Computed values

Crystal  Space group  Functional  Result
TiNi12Ge3  P4/mmm, No. 123  r²SCAN  average Bader volume per Ti atom 8.7 Å3; average Bader volume per Ni atom 11.0 Å3; average Bader volume per Ge atom 12.4 Å3
Na3BaSr2BiAs2  Amm2, No. 38  r2SCAN+rVV10  average Bader volume per Na atom 10.2 Å3; average Bader volume per Ba atom 30.5 Å3; average Bader volume per Sr atom 22.7 Å3; average Bader volume per Bi atom 62.5 Å3; average Bader volume per As atom 48.7 Å3
Pd2PtAu  R-3m, No. 166  r²SCAN  average Bader volume per Pd atom 14.8 Å3; average Bader volume per Pt atom 16.3 Å3; average Bader volume per Au atom 16.7 Å3
Fe3O2F4  Pm, No. 6  r2SCAN+U  average Bader volume per Fe atom 8.4 Å3; average Bader volume per O atom 13.5 Å3; average Bader volume per F atom 12.6 Å3
C7H5N3OS  P21/c, No. 14  r2SCAN+rVV10  average Bader volume per C atom 9.4 Å3; average Bader volume per H atom 5.4 Å3; average Bader volume per O atom 13.9 Å3; average Bader volume per N atom 14.1 Å3; average Bader volume per S atom 31.6 Å3
TmCo3P2  Pmmn, No. 59  r²SCAN  average Bader volume per Tm atom 13.2 Å3; average Bader volume per Co atom 11.1 Å3; average Bader volume per P atom 14.8 Å3
Tl2TiCl4F2  C2/m, No. 12  r2SCAN+rVV10  average Bader volume per Tl atom 28.4 Å3; average Bader volume per Ti atom 7.6 Å3; average Bader volume per Cl atom 26.7 Å3; average Bader volume per F atom 15.1 Å3
Ni12IrCu3  P4/mmm, No. 123  r²SCAN  average Bader volume per Ni atom 10.6 Å3; average Bader volume per Ir atom 15.7 Å3; average Bader volume per Cu atom 10.6 Å3
Zr3Ti3GeSi2  P-62m, No. 189  r²SCAN  average Bader volume per Zr atom 16.2 Å3; average Bader volume per Ti atom 12.7 Å3; average Bader volume per Ge atom 24.0 Å3; average Bader volume per Si atom 24.7 Å3
Ho2Al3Si2  C2/m, No. 12  r²SCAN  average Bader volume per Ho atom 16.5 Å3; average Bader volume per Al atom 16.0 Å3; average Bader volume per Si atom 24.9 Å3
ZnBeSe2  P3m1, No. 156  r²SCAN  average Bader volume per Zn atom 13.9 Å3; average Bader volume per Be atom 2.6 Å3; average Bader volume per Se atom 31.7 Å3
Rb2CrF5  Pnma, No. 62  r2SCAN+U  average Bader volume per Rb atom 24.2 Å3; average Bader volume per Cr atom 7.5 Å3; average Bader volume per F atom 14.6 Å3
VNi9Si2  P4/mmm, No. 123  r²SCAN  average Bader volume per V atom 8.9 Å3; average Bader volume per Ni atom 10.7 Å3; average Bader volume per Si atom 10.9 Å3
LaMg2Sb2  P-3m1, No. 164  r2SCAN+rVV10  average Bader volume per La atom 25.7 Å3; average Bader volume per Mg atom 7.5 Å3; average Bader volume per Sb atom 51.6 Å3
Mg2RhZn  Pm, No. 6  r²SCAN  average Bader volume per Mg atom 5.9 Å3; average Bader volume per Rh atom 30.4 Å3; average Bader volume per Zn atom 21.0 Å3
C4H6N6O5  P21, No. 4  r2SCAN+rVV10  average Bader volume per C atom 6.3 Å3; average Bader volume per H atom 4.9 Å3; average Bader volume per O atom 16.3 Å3; average Bader volume per N atom 10.0 Å3